With r2SCAN, we obtain for Ba$_4$Zr$_3$TiO$_{12}$ (space group P4/mmm, No. 123) (remark: has imaginary modes) an electronic part of the relative permittivity (ε$_{el}$) of 4.80, a refraction index of 2.19, an optical birefringence of 0.012, a sub-bandgap reflectance of 0.139, an α$_{el}$ of 38.3 Å³ per formula unit and a frequency of the highest polar LO mode of 730 cm⁻¹.

With HSE06, we obtain for Yb$_4$OCl$_6$ (space group P6$_3$mc, No. 186) an electronic part of the relative permittivity (ε$_{el}$) of 3.46, a refraction index of 1.86, an optical birefringence of 0.023, a sub-bandgap reflectance of 0.090 and an α$_{el}$ of 26.0 Å³ per formula unit.

Calculations on MnSeS (space group R3m, No. 160) with HSE06 yield an electronic part of the relative permittivity (ε$_{el}$) of 15.7, a refraction index of 3.97, an optical birefringence of 1.900, a sub-bandgap reflectance of 0.357 and an α$_{el}$ of 11.9 Å³ per formula unit.

With r2SCAN, we obtain for hexagonal lithium borohydride (remark: has imaginary modes) an electronic part of the relative permittivity (ε$_{el}$) of 2.36, a refraction index of 1.54, an optical birefringence of 0.033, a sub-bandgap reflectance of 0.045, an α$_{el}$ of 4.08 Å³ per formula unit and a frequency of the highest polar LO mode of 2562 cm⁻¹.

Calculations on Bi$_2$InO$_4$F (space group C2/m, No. 12) with r2SCAN yield an electronic part of the relative permittivity (ε$_{el}$) of 5.36, an ε$_{ion}$ of 31.8, a refraction index of 2.32, an optical birefringence of 0.148, a sub-bandgap reflectance of 0.158 and an α$_{el}$ of 15.9 Å³ per formula unit.

Calculations on ZnSnWO6 (space group P-31c) with r2SCAN yield an electronic part of the relative permittivity (ε$_{el}$) of 5.18, an ε$_{ion}$ of 24.2, a refraction index of 2.28, an optical birefringence of 0.093, a sub-bandgap reflectance of 0.152 and an α$_{el}$ of 14.0 Å³ per formula unit.

With r2SCAN, we obtain for Sr$_3$CaO$_4$ (space group Pm$\bar{3}$m, No. 221) an electronic part of the relative permittivity (ε$_{el}$) of 3.53, an ε$_{ion}$ of 35.9, a refraction index of 1.88, an optical birefringence of 0.000, a sub-bandgap reflectance of 0.093 and an α$_{el}$ of 14.3 Å³ per formula unit.

With r2SCAN, we obtain for lithium erbium tetraphosphate (space group C2/c, No. 15) an electronic part of the relative permittivity (ε$_{el}$) of 2.61, an ε$_{ion}$ of 3.69, a refraction index of 1.62, an optical birefringence of 0.022, a sub-bandgap reflectance of 0.055 and an α$_{el}$ of 18.2 Å³ per formula unit.

With HSE06, we obtain for Ge$_3$As$_4$ (space group P$\bar{4}$3m, No. 215) an electronic part of the relative permittivity (ε$_{el}$) of 15.5, a refraction index of 3.93, an optical birefringence of 0.000, a sub-bandgap reflectance of 0.353 and an α$_{el}$ of 32.2 Å³ per formula unit.

With HSE06, we obtain for rhombohedral chromium sesquisulfide (space group R$\bar{3}$, No. 148) an electronic part of the relative permittivity (ε$_{el}$) of 9.38, a refraction index of 3.06, an optical birefringence of 0.084, a sub-bandgap reflectance of 0.258 and an α$_{el}$ of 15.1 Å³ per formula unit.

Experiment gives Na3Mg(CO3)2Cl (Fd-3) a refractive index of 1.5117 (northupite, single crystal, at 671 nm, Li line, natural crystals, prism method). Calculations on northupite (Na$_3$Mg(CO$_3$)$_2$Cl) with r2SCAN yield an electronic part of the relative permittivity (ε$_{el}$) of 2.29, an ε$_{ion}$ of 3.34, a refraction index of 1.51, an optical birefringence of 0.000, a sub-bandgap reflectance of 0.042 and an α$_{el}$ of 12.3 Å³ per formula unit.

With r²SCAN and HSE06, we obtain for BaGd$_2$PtO$_5$ (space group P4/mbm, No. 127) an electronic part of the relative permittivity (ε$_{el}$) of 4.82, an ε$_{ion}$ of 20.2, a refraction index of 2.20, an optical birefringence of 0.071, a sub-bandgap reflectance of 0.140 and an α$_{el}$ of 17.3 Å³ per formula unit.

Calculations on ZrMo$_8$O$_{26}$ (space group P$\bar{1}$, No. 2) with r2SCAN yield an electronic part of the relative permittivity (ε$_{el}$) of 5.04, a frequency of the lowest-lying optic mode at the zone centre of 27 cm⁻¹, an ω$_{max}$(Γ) with LO–TO splitting of 1024 cm⁻¹ and an out-of-plane static relative permittivity ε$_r$ of 22.50.

With r2SCAN, we obtain for barium pentatitanate (space group P2$_1$/c, No. 14) (lattice parameters and atomic positions from r2SCAN+rVV10) an electronic part of the relative permittivity (ε$_{el}$) of 5.43.

Calculations on RbCdAuS$_2$ (space group Pcca, No. 54) with r²SCAN and r²SCAN+rVV10 yield an electronic part of the relative permittivity (ε$_{el}$) of 4.68, an ε$_{ion}$ of 4.10, a refraction index of 2.16, an optical birefringence of 0.258, a sub-bandgap reflectance of 0.135 and an α$_{el}$ of 17.5 Å³ per formula unit.

Calculations on (H$_3$O)LiSO$_4$ (space group Pna2$_1$, No. 33) with HSE06 yield an electronic part of the relative permittivity (ε$_{el}$) of 2.19, a refraction index of 1.48, an optical birefringence of 0.044, a sub-bandgap reflectance of 0.037 and an α$_{el}$ of 6.70 Å³ per formula unit.